Calculations on garnet-type Al2Co3Si3O12 with BEEF-vdW yield a spin moment of Co of 2.58 μB.